DFT results

melt-quenched amorphous B0.54Al0.28Mg0.13Si0.05O0.973N0.324 by r²SCAN+rVV10 (remark: a learned potential made the glass) => P-wave velocity V_P 6.73 km s⁻¹, S-wave velocity 3.65 km s⁻¹
melt-quenched amorphous Si0.67B0.33O1.475N0.24 by r²SCAN+rVV10 (remark: a learned potential made the glass) => P-wave velocity V_P 5.98 km s⁻¹, S-wave velocity 3.52 km s⁻¹
rock-salt lithium hydride by vdW-DF3-opt2 => compressional wave velocity v_p 10.6 km s⁻¹, transverse acoustic velocity 7.28 km s⁻¹, Debye temperature θ_D 1179 K [experimental value: longitudinal speed of sound 10.15 km/s (polycrystal, 298 K, 7Li isotope, Voigt average of single-crystal constants, ultrasound), transverse speed of sound 7.18 km/s (polycrystal, 298 K, 6Li isotope, ultrasound), Debye temperature 1190 K (calorimetric, 7Li isotope, low-temperature value)]